Calculated properties

| Compound | Space group | Theory | Remark | Result |
|---|---|---|---|---|
| Ba2LaTaO6 | No. 148 | GGA-PBEsol | - | conventional cell volume (hexagonal axes, 30 atoms) 475.7 Å³ |
| Mn12Si3Ge | No. 221 | r²SCAN | doubtful: the cells may be in different spin or electronic states, so their differences needn't come from the stated change | unit cell volume 175.0 Å³; number of formula units Z 1 |
| Bi8Te9 | No. 166 | GGA-PBE | - | cell volume (hexagonal axes, 51 atoms) 1857 Å³; volume per atom 36.42 Å³ |
| WMnFeGa | No. 216 | OFR2 | - | volume of the unit cell (16 atoms) 195.5 Å³ |
| NdRhSe | No. 194 | r²SCAN | - | volume of the unit cell 125.0 Å³; number of atoms in the cell 6 |
| AsS2 | No. 12 | DFT-LDA | - | unit cell volume 473.6 Å³; number of formula units Z 8 |
| FeTa2O6 | P42/mnm | MACE-MPA-0 (machine-learned potential) | - | unit cell volume (18 atoms) 217.9 Å³; volume per atom 12.11 Å³ |
| InNiO2 | No. 12 | HSE | - | unit cell volume (Z = 2) 96.46 Å³ |